With r2SCAN meta-GGA, we obtain for La2C2Bi in C2/c, #15 an E_hull of 93 meV per atom, an atomisation energy per atom of 5.70 eV atom⁻¹, a DOS at the Fermi level of 0.46 per eV per atom, an unenhanced Sommerfeld coefficient γ of 5.40 mJ/(mol K²), a density of 6.78 g/cm^3 and an energy of formation including the spin-orbit interaction of -0.624 eV atom⁻¹.